Calculated properties

[DFT-r2SCAN] Y2NiAs2 in P63/mmc: permittivity at 633 nm (ε1) = 8.2, permittivity at 633 nm (ε2) = 11